DFT results

According to HSE, SrMn2Bi2 [P-3m1, No. 164] (remark: not the ground state) has a net magnetic moment of 10.00 μB per formula unit. According to r²SCAN+rVV10, Mg9Si5 [P6_3/m, No. 176] has a net magnetic moment of 0.00 μB per formula unit. At the LDA level, RhCo3 [Imm2] (remark: another spin order may be lower) shows a net magnetic moment of 5.09 μB per formula unit. At the r²SCAN level, Ba2Ni3 [P-3m1] (remark: the magnetic order is undecided) shows a net magnetic moment of 0.43 μB per formula unit. According to r²SCAN, Li5PtN2 [P2/m] has a net magnetic moment of 0.00 μB per formula unit. At the HSE level, RbIrSbO6 [P312] (remark: another spin order may be lower) shows a net magnetic moment of 3.00 μB per formula unit. At the r²SCAN level, Ca4Tm9H4O8F15 [P63mc] (remark: 4f moments left out) shows a net magnetic moment of 0.00 μB per formula unit. At the r²SCAN level, Nb3O2 [P4/mmm, No. 123] shows a net magnetic moment of 0.00 μB per formula unit. At the HSE06+D3 level, Pb23ZnO24 [Amm2, No. 38] shows a net magnetic moment of 0.00 μB per formula unit. At the r²SCAN+rVV10 level, CsSnCl3 [Pnma, No. 62] shows a net magnetic moment of 0.00 μB per formula unit. At the r²SCAN level, Np2Ru2Sn [P4/mbm, No. 127] shows a net magnetic moment of 6.2 μB per formula unit. According to r²SCAN+rVV10, Cs2KGaF6 [R-3m, No. 166] has a net magnetic moment of 0.00 μB per formula unit. According to PBE+U, InFe2GaO5 [C2/c, No. 15] (remark: another spin order may be lower) has a net magnetic moment of 8.00 μB per formula unit. At the r²SCAN+U level, YMn2O4 [P2/m, No. 10] shows a net magnetic moment of 0.00 μB per formula unit. According to GGA-PBEsol, Ti3C2As [P6_3/mmc, No. 194] has a net magnetic moment of 0.00 μB per formula unit. At the r²SCANh level, NaReO4 [I41/a] shows a net magnetic moment of 0.00 μB per formula unit. At the r²SCAN level, Cd2AlTaO6 [R-3, No. 148] shows a net magnetic moment of 0.00 μB per formula unit. At the r²SCAN level, Hf18Sn5SbO48 [P2, No. 3] shows a net magnetic moment of 0.00 μB per formula unit. At the r²SCAN+rVV10 level, Sc3SbTe2 [Cmcm, No. 63] shows a net magnetic moment of 0.00 μB per formula unit. At the r²SCAN+D4 level, CdGeCl4 [P3m1] shows a net magnetic moment of 0.00 μB per formula unit. According to GGA-PBE, CrPd7C [I4mm] has a net magnetic moment of 3.85 μB per formula unit. According to r²SCAN+rVV10, BiNbO4 [Cmcm, No. 63] has a net magnetic moment of 0.00 μB per formula unit. According to GGA-PBEsol, FrMnBi [P4/nmm, No. 129] has a net magnetic moment of 0.00 μB per formula unit. According to r²SCAN+rVV10, Sr2YO3 [Immm, No. 71] has a net magnetic moment of 0.00 μB per formula unit. According to r²SCAN, Y2ThRh9H3 [P-3m1, No. 164] has a net magnetic moment of 0.00 μB per formula unit. According to r²SCAN, Ca2Mg(CO3)3 [C2221] has a net magnetic moment of 0.00 μB per formula unit. According to r²SCAN, Th2Ni17-type Y2Ni17 has a net magnetic moment of 9.04 μB per formula unit. At the r²SCAN level, Sr2Co4CuSb3 [P-4m2, No. 115] (remark: another spin order may be lower) shows a net magnetic moment of 4.73 μB per formula unit. According to r²SCAN, LiBO2 [Pnma, No. 62] has a net magnetic moment of 0.00 μB per formula unit. According to r²SCAN, Co5O8 [F-43m, No. 216] has a net magnetic moment of 5.00 μB per formula unit. According to r²SCAN+rVV10, CrWO6 [P2_1, No. 4] has a net magnetic moment of 0.00 μB per formula unit. At the r²SCAN level, CoRuBe2 [Fm-3m, No. 225] shows a net magnetic moment of 0.00 μB per formula unit.